DFT results

When LaTaGe3 (P63/mmc) is calculated with r2SCAN, the states at the Fermi level per eV per atom of its element (La 5d) is 0.30, the states at the Fermi level per eV per atom of its element (La 4f) is 0.17, the states at the Fermi level per eV per atom of its element (Ta 5d) is 0.98, the states at the Fermi level per eV per atom of its element (Ge 4s) is 0.023 and the states at the Fermi level per eV per atom of its element (Ge 4p) is 0.24.

We ran r2SCAN on Am3CmZr4O14 (R-3m) and found that its electron density of states mass is 15 m_e, its effective density of conduction states at 300 K is 1.4e+21 per cm³, its distance to the next conduction band of its spin is 0.00 eV, its distance to the conduction bottom of the other spin is 1.01 eV, its hole mass is 4.8 m_e and its hole density of states mass is 6.7 m_e.

When MnAl2Te4 (I-42m) (+1.12% [001]/[110] shear strain) is calculated with PBEsol, the highest zone-centre vibration of the computed cell is 359.7 cm⁻¹, the largest spin moment on one atom is 4.202 μB, the energy relative to the unstrained cell is 0.223 meV/atom and the shear stress is 0.211 GPa.

We ran PET-OMat-S+D3(BJ) (machine-learned potential) on HfZrNiS4 (Cm) (+1% equibiaxial strain in (001)) and found that its volume is 19 Å³ per atom.